Task: estimate the LDA result for AlGaS$_{3}$ (space group R$\bar{3}$).
Answer: cell volume (hexagonal axes) 520.0 Å³ and number of atoms in the cell 30

Task: estimate the MACE-MPA-0 (machine-learned potential) result for MnCoPt2Pd2Ni10 (space group I4/mmm).
Answer: unit cell volume (32 atoms) 395.4 Å³ and volume per atom 12.36 Å³

Task: estimate the r²SCAN result for CuNi$_{4}$Pt$_{5}$ (space group P4/mmm).
Answer: unit-cell volume (10 atoms) 131.9 Å³ and volume per atom 13.19 Å³

Q: What does r2SCAN+rVV10 give for Cl$_{7}$InK$_{2}$Mg$_{2}$ (space group I4/mmm)?
A: The conventional cell volume is 612.5 Å³ and the number of formula units Z is 2.